Crystal; Space group; System; Method; Energy above the competing-phase mixture (RPBE) [meV/atom]
ScCr2Zn; P4/nmm; compare: mixture; RPBE against the same mixture relaxed again; 132